Simulation summary

crystal	space group	functional	surface energy [J/m²]	work function [eV]
Ru5Hf4Dy	P4/mmm, No. 123	r2SCAN, for its lowest face	1.98	2.42
GeV16S24	P-1, No. 2	r2SCAN, for its lowest face	0.15	5.25